GeSiC (P1) by HSE => DOS within ~0.4 eV of EF 0.113 states/eV per atom
HfScGa4 (Pmma), superlattice period 2 + 2 by DFT-LDA => DOS within ~0.4 eV of EF 0.341 states/eV per atom
NbAgCo4 (F-43m) by PBEsol+SOC => DOS within ~0.4 eV of EF 1.302 states/eV per atom, max. atomic spin moment ms 0.813 Bohr magnetons, largest orbital moment magnitude on any atom 0.059 Bohr magnetons
RuSn5Pb3 (P-62m) by r²SCAN => DOS within ~0.4 eV of EF 0.538 states/eV per atom, elastic stiffness constant C11 59.55 GPa, elastic stiffness constant C12 47.18 GPa, elastic stiffness constant C13 50.32 GPa, elastic stiffness constant C33 76.82 GPa
GaAl2N2P (P3m1), Pb substitutional on Al (site 3 of 4), substitution level 1/16 by MS0 => DOS within ~0.4 eV of EF 0.078 states/eV per atom
ScHf6N8 (Fm-3m), neutral Hf vacancy, 30-site supercell by HSE => DOS within ~0.4 eV of EF 0.076 states/eV per atom
IrZnIn2 (P6_3/mmc), neutral Ne in an interstitial position, 32-site supercell by AM05 => DOS within ~0.4 eV of EF 0.238 states/eV per atom
Sc8AsP3S4 (R-3m) by r²SCAN => DOS within ~0.4 eV of EF 0.367 states/eV per atom
monoclinic NbTe2 (C2/m), Au substitutional on Nb (site 2 of 2), substitution level 1/9 by HSE => DOS within ~0.4 eV of EF 0.389 states/eV per atom
Ti3C2Si MAX phase, Sn substitutional on Si, substitution level 1/8 by HSE => DOS within ~0.4 eV of EF 0.253 states/eV per atom
CrHfCN (Imma) by HSE => DOS within ~0.4 eV of EF 0.072 states/eV per atom, spin polarization around the Fermi energy -2.41 %, max. atomic spin moment ms 2.610 Bohr magnetons
Mn5Fe2Pd7 (P4/mmm) by GGA-PBEsol (remark: not the ground state) => DOS within ~0.4 eV of EF 0.695 states/eV per atom, spin polarization around the Fermi energy -52.94 %, elastic stiffness constant C11 164.1 GPa, elastic stiffness constant C12 189.6 GPa, elastic stiffness constant C13 129.8 GPa, elastic stiffness constant C33 219.9 GPa
ordered InGaSn0.5Ge0.5Se3 (Amm2) by r²SCAN => DOS within ~0.4 eV of EF 0.343 states/eV per atom
SrAlSi2 (P-3m1), neutral H in an interstitial position, 32-site supercell by DFT-LDA => DOS within ~0.4 eV of EF 0.214 states/eV per atom
MnP-type PdSn by HSEsol+SOC => DOS within ~0.4 eV of EF 0.221 states/eV per atom
Pb4SO7 (R3) by DFT-LDA => DOS within ~0.4 eV of EF 0.462 states/eV per atom